HSE06 gives beta-cristobalite silica [I-42d, No. 122] (+1.5% biaxial strain in the (100) plane) a calculated E_gap of 7.41 eV. As measured, unstrained SiO2 (quartz, P3121) has a band gap of 9.0 eV (approximate).
r2SCAN predicts that LuNi2Ge2 [I4/mmm] has a resistivity temperature coefficient α at room temperature of 0.35 % per K, a ρ(77 K) of 4.3 uOhm cm, a 8 nm wire resistivity at room temperature along the best of three axes of 23 uOhm cm, an electronic mean free path λ at room temperature weighted by contribution to the current of 5.5 nm, a Drude relaxation time at room temperature of 8.4 fs and a Wiedemann–Franz electronic thermal conductivity at room temperature of 32 W/m·K.
PBE0 predicts that the vacancy–S complex (V_Zn–S_O) in wurtzite zinc oxide (remark: S_O–v_Zn(+4) can rearrange into a lower defect; S_O–v_Zn(+4) may not be converged; S_O–v_Zn can rearrange into a lower defect) has a (+1/+4) CTL above the VBM of 1.34 eV.
rVV10 predicts that CClAs [I4mm, No. 107] has a formation enthalpy of 0.80 eV per atom.
phonons at Γ and the response to a field (r2SCAN) predicts that CsPN₂ [Cmce, No. 64] (temperature: 600, bands: hse06, carriers: holes, doping: 19) has a static dielectric constant used in AMSET of 7.6 and an effective polar optical phonon energy ħω_po of 41 meV.
r2SCAN gives LuNi₄Au [F-43m, No. 216] a mean-field transition temperature T_MF of 192 K and a Curie–Weiss temperature of 192 K.
LDA gives Co₂NiGe [P4/mmm, No. 123] (remark: doubtful: it relaxed to a cell whose proportions differ from the given one's by over 8%) a formation enthalpy of -0.21 eV per atom.
r2SCAN predicts that half-Heusler TiNiGe has an E(VB) − E(VB−1) of 0.00 eV.
r2SCAN gives Sr2Ir4GaSi3 [P-4m2] a hyperbolic window width of 0.00 eV and an average imaginary part of the interband relative permittivity (800–2500 nm) of 35.
r2SCAN gives NaFeUN₃ [P2₁/m, No. 11] an energy above the ground-state hull of 110 meV per atom, a cohesive energy of 5.05 eV per atom, a density ρ of 5.97 g/cm^3 and a DFT+SOC formation energy of -0.812 eV per atom.
a dielectric-dependent hybrid with spin–orbit coupling gives the interface of YGa₀.₂₅Lu₀.₇₅O₃ with LaAl₀.₇₅Lu₀.₂₅O₃, coherently strained to (001)-oriented YGa₀.₂₅Lu₀.₇₅O₃ (remark: this method failed a lab check: barrier for electrons) an E_c(LaAl₀.₇₅Lu₀.₂₅O₃) - E_c(YGa₀.₂₅Lu₀.₇₅O₃) of 0.025 eV.
HSE06 with spin–orbit coupling predicts that AgGeSiP₃ [Cm, No. 8] has an intrinsic carrier concentration at room temperature of 3.5e+16 cm^-3, an intrinsic carrier concentration at 600 K of 2.4e+18 cm^-3 and an intrinsic carrier concentration at 900 K of 1.4e+19 cm^-3.
r2SCAN with HSE06 band edges predicts that a substitutional F impurity at the O site (F_O) in Al₄SiO₈ [C2/m, No. 12] (site 4i at 0.16 0 0.21, in the growth that favours it most) has a defect formation energy at the valence band maximum (q = +1) of -2.92 eV, a defect formation energy at the valence band maximum (q = 0) of 3.46 eV and a defect formation energy at the valence band maximum (q = -1) of 8.83 eV.
r2SCAN+rVV10 predicts that C₁₅H₁₆N₂O₅S [P-1, No. 2] has a volume of 9.6 Å^3/atom.
r2SCAN with spin–orbit coupling gives Co3Ni12Cu [P4/mmm] a spin magnetization μ₀M of 0.97 T.
r2SCAN+rVV10 gives Cs₃RbCd₂Cl₈ [P-3m1, No. 164] a minimum Cd–Cl interatomic distance of 2.39 angstrom, a minimum Rb–Cl interatomic distance of 3.04 angstrom and a minimum Cs–Cl interatomic distance of 3.26 angstrom.